{"compound": "monoclinic KSb₂", "space_group": "C2/m, monoclinic", "method": "HSEsol", "total spin moment [μB/formula unit]": 0.00}
{"compound": "triclinic LuNO₂Cl₂", "space_group": "P1̄, triclinic", "method": "rev-vdW-DF2", "total spin moment [μB/formula unit]": 0.00}